We ran r2SCAN meta-GGA on hexagonal TaRuGa [P-62m, no. 189] and found that its shear elastic modulus is 85.7 GPa, its elastic modulus (E) is 228 GPa, its Poisson's coefficient ν is 0.33, its density ρ is 12.7 g/cc, its bulk modulus (K) is 221 GPa and its Ranganathan–Ostoja-Starzewski anisotropy index is 0.08.
We ran r2SCAN meta-GGA on Dy3NiGaSe7 [P63] and found that its shear elastic modulus is 31.2 GPa, its elastic modulus (E) is 79.2 GPa, its Poisson's coefficient ν is 0.27, its density ρ is 6.98 g/cc, its bulk modulus (K) is 57.6 GPa and its Ranganathan–Ostoja-Starzewski anisotropy index is 0.02.